Calculated properties

r2SCAN+D4 gives anorpiment (As2S3) (P-1) a calculated difference between the minimum direct gap and the fundamental band gap of the freestanding monolayer of 0.03 eV, an ionisation energy of a free-standing layer of 5.93 eV, a work function difference ΔΦ between the two faces of a free-standing layer of 0.03 eV, a calculated band gap increase from bulk to freestanding monolayer of 0.49 eV and a total magnetic moment per area of an isolated single layer of 0 μB per nm². r2SCAN+D4 predicts that W2TeSeS2 (Pmn21) has a calculated difference between the minimum direct gap and the fundamental band gap of the freestanding monolayer of 0.12 eV, an ionisation energy of a free-standing layer of 5.39 eV, a work function difference ΔΦ between the two faces of a free-standing layer of 1.19 eV, a calculated band gap increase from bulk to freestanding monolayer of 0.72 eV and a total magnetic moment per area of an isolated single layer of 0 μB per nm². vdW-DF-cx predicts that PdO2 (P-3m1) has a calculated difference between the minimum direct gap and the fundamental band gap of the freestanding monolayer of 0.39 eV, an ionisation energy of a free-standing layer of 7.64 eV, a work function difference ΔΦ between the two faces of a free-standing layer of 0.00 eV, a calculated band gap increase from bulk to freestanding monolayer of 0.55 eV and a total magnetic moment per area of an isolated single layer of 0 μB per nm². r2SCAN+D4 gives BiTeBr (P3m1) a calculated difference between the minimum direct gap and the fundamental band gap of the freestanding monolayer of 0.28 eV, an ionisation energy of a free-standing layer of 6.39 eV, a work function difference ΔΦ between the two faces of a free-standing layer of 0.81 eV, a calculated band gap increase from bulk to freestanding monolayer of 0.49 eV and a total magnetic moment per area of an isolated single layer of 0 μB per nm². rev-vdW-DF2 predicts that HfNI (Pmmn) has a calculated difference between the minimum direct gap and the fundamental band gap of the freestanding monolayer of 0.00 eV, an ionisation energy of a free-standing layer of 5.92 eV, a work function difference ΔΦ between the two faces of a free-standing layer of 0.00 eV, a calculated band gap increase from bulk to freestanding monolayer of 0.10 eV and a total magnetic moment per area of an isolated single layer of 0 μB per nm². r2SCAN+rVV10 predicts that PbFCl-type CaBrF has a calculated difference between the minimum direct gap and the fundamental band gap of the freestanding monolayer of 0.06 eV, an ionisation energy of a free-standing layer of 7.89 eV, a work function difference ΔΦ between the two faces of a free-standing layer of 0.00 eV, a calculated band gap increase from bulk to freestanding monolayer of 0.24 eV and a total magnetic moment per area of an isolated single layer of 0 μB per nm². optB86b-vdW gives Si2O3Cl2 (C2) a calculated difference between the minimum direct gap and the fundamental band gap of the freestanding monolayer of 0.00 eV, an ionisation energy of a free-standing layer of 8.35 eV, a work function difference ΔΦ between the two faces of a free-standing layer of 0.00 eV, a calculated band gap increase from bulk to freestanding monolayer of 0.36 eV and a total magnetic moment per area of an isolated single layer of 0 μB per nm². r2SCAN+rVV10 gives Mg2Al2Se5 (P-3m1) a calculated difference between the minimum direct gap and the fundamental band gap of the freestanding monolayer of 0.00 eV, an ionisation energy of a free-standing layer of 5.18 eV, a work function difference ΔΦ between the two faces of a free-standing layer of 0.00 eV, a calculated band gap increase from bulk to freestanding monolayer of 0.15 eV and a total magnetic moment per area of an isolated single layer of 0 μB per nm². r2SCAN+rVV10 predicts that GaInSe2 (R3m) has a calculated difference between the minimum direct gap and the fundamental band gap of the freestanding monolayer of 0.09 eV, an ionisation energy of a free-standing layer of 6.21 eV, a work function difference ΔΦ between the two faces of a free-standing layer of 0.26 eV, a calculated band gap increase from bulk to freestanding monolayer of 1.17 eV and a total magnetic moment per area of an isolated single layer of 0 μB per nm².